Simulation summary

We ran r2SCAN with HSE06 band edges on Cu on InAs(001) (remark: this method failed a lab check: a barrier's change between two contacts on one III–V crystal; this method failed a lab check: a barrier's change between two nitrides or other such compounds on Si or Ge) and found that its electron Schottky barrier is -0.331 eV and its hole Schottky barrier is 0.580 eV. Experiment gives Cu on InAs a Schottky barrier for holes of 0.38 eV ((110) face, 80 K, p-type, atomically clean or etched surface). We ran r2SCAN with HSE06 band edges on the Ru2Si/CdS(000-1) metal-semiconductor junction (remark: this method failed a lab check: a barrier's change between two contacts on one III–V crystal; this method failed a lab check: a barrier's change between two nitrides or other such compounds on Si or Ge) and found that its electron Schottky barrier is 1.04 eV and its hole Schottky barrier is 1.13 eV. When Pm-3m YPt3(100) on Fm-3m LiI(100), fit 2 is calculated with r2SCAN+rVV10 with HSE06 band edges (remark: this method failed a lab check: a barrier's change between two metals on one substrate), the electron Schottky barrier is 2.32 eV and the hole Schottky barrier is 2.64 eV. When the Ru2Si/Ga2AsP(110) metal-semiconductor junction is calculated with r2SCAN with HSE06 band edges (remark: this method failed a lab check: a barrier's change between two contacts on one III–V crystal; this method failed a lab check: a barrier's change between two nitrides or other such compounds on Si or Ge), the electron Schottky barrier is 0.96 eV and the hole Schottky barrier is 0.85 eV. When CuPN2(100) contacted by WB2(0001) is calculated with r2SCAN+rVV10 with HSE06 band edges (remark: this method failed a lab check: a barrier's change between two metals on one substrate), the electron Schottky barrier is 2.19 eV and the hole Schottky barrier is 1.10 eV. When BP(110) contacted by NiSi2(110) is calculated with r2SCAN+rVV10 with HSE06 band edges (remark: this method failed a lab check: a barrier's change between two metals on one substrate), the electron Schottky barrier is 1.21 eV and the hole Schottky barrier is 0.74 eV. When P6/mmm ZrB2(0001) on I-42m Cu2CdSiTe4(103) is calculated with r2SCAN+rVV10 with HSE06 band edges (remark: this method failed a lab check: a barrier's change between two metals on one substrate), the electron Schottky barrier is 0.82 eV and the hole Schottky barrier is 0.32 eV. We ran r2SCAN with HSE06 band edges on ErSi on Si(001), with segregated F (remark: this method failed its lab check; 4f levels left out) and found that its electron Schottky barrier is 0.42 eV and its hole Schottky barrier is 0.70 eV. We ran r2SCAN+rVV10 with HSE06 band edges on SnO2(100) contacted by Ru(0001), coincidence cell 3 (remark: this method failed a lab check: a barrier's change between two metals on one substrate) and found that its electron Schottky barrier is -0.156 eV and its hole Schottky barrier is 3.01 eV. We ran r2SCAN+rVV10 with HSE06 band edges on InSe(0001) [P63/mmc] contacted by BaNb7O9(001) (remark: this method failed a lab check: a barrier's change between two metals on one substrate) and found that its electron Schottky barrier is -0.61 eV and its hole Schottky barrier is 1.74 eV. When Rh(111) on top of zinc blende-type SiC(110) is calculated with r2SCAN+rVV10 with HSE06 band edges, the electron Schottky barrier is 0.89 eV. When Cu2CdGeTe4(001) contacted by Ti3SiC2(10-12) is calculated with r2SCAN+rVV10 with HSE06 band edges (remark: this method failed a lab check: a barrier's change between two metals on one substrate), the electron Schottky barrier is 0.41 eV and the hole Schottky barrier is 0.12 eV. When the Ni2P/GaN(0001) metal-semiconductor junction is calculated with r2SCAN with HSE06 band edges (remark: this method failed its lab check), the electron Schottky barrier is 1.38 eV and the hole Schottky barrier is 1.77 eV. We ran r2SCAN+rVV10 with HSE06 band edges on Ag2BaGeS4(001) contacted by CoSi(100) (remark: this method failed a lab check: a barrier's change between two metals on one substrate) and found that its electron Schottky barrier is 0.513 eV and its hole Schottky barrier is 1.11 eV. We ran r2SCAN with HSE06 band edges on the TiOs/c-BN(001) metal-semiconductor junction (remark: this method failed its lab check) and found that its electron Schottky barrier is 3.21 eV and its hole Schottky barrier is 2.57 eV. We ran r2SCAN+rVV10 with HSE06 band edges on Fm-3m TaN(100) on P-3m1 BaMg2As2(10-11) (remark: this method failed a lab check: a barrier's change between two metals on one substrate) and found that its electron Schottky barrier is 0.24 eV and its hole Schottky barrier is 1.33 eV. We ran r2SCAN+rVV10 with HSE06 band edges on the Sn(100)/single-layer SnS junction (remark: this method failed a lab check: a barrier's change between two contacts, against spectra) and found that its electron Schottky barrier is 0.862 eV and its hole Schottky barrier is 1.28 eV. When Zr(0001) on MgO(001) (rock salt structure) is calculated with r2SCAN+rVV10 with HSE06 band edges, the electron Schottky barrier is 2.10 eV. When TiO2(101) [I41/amd] contacted by Na(110) is calculated with r2SCAN+rVV10 with HSE06 band edges (remark: this method failed a lab check: a barrier's change between two metals on one substrate), the electron Schottky barrier is -0.00212 eV and the hole Schottky barrier is 3.59 eV. We ran r2SCAN on substitutional Y on the Ti site at the C49-TiSi2(131)/Si(111) interface (1.3×10¹⁴ per cm²) (remark: an idealized interface; this method failed its lab check) and found that its n-type Schottky barrier Φ_Bn is 0.58 eV and its p-type Schottky barrier height is 0.20 eV. When a GaN channel with an a-Mg2Nb2O7 dielectric is calculated with r2SCAN with hybrid band edges (remark: a learned potential made the glass; this method failed a lab check: barrier for electrons), the conduction band offset (Mg2Nb2O7 relative to GaN) is 1.04 eV. We ran r2SCAN+rVV10 with HSE06 band edges on Rb2Te(111) contacted by Sn(101) (remark: this method failed a lab check: a barrier's change between two metals on one substrate) and found that its electron Schottky barrier is 1.06 eV and its hole Schottky barrier is 1.46 eV. We ran r2SCAN with hybrid band edges on a Ge channel with an a-Ti0.7Hf0.3O2 dielectric (remark: a learned potential made the glass; this method failed its lab check) and found that its conduction band offset (Ti0.7Hf0.3O2 relative to Ge) is 1.315 eV and its valence band offset (hole barrier) is 2.983 eV. When NbB2 on AlGaAs2(110) is calculated with r2SCAN with HSE06 band edges (remark: this method failed a lab check: a barrier's change between two contacts on one III–V crystal; this method failed a lab check: a barrier's change between two nitrides or other such compounds on Si or Ge), the electron Schottky barrier is 0.57 eV and the hole Schottky barrier is 1.17 eV.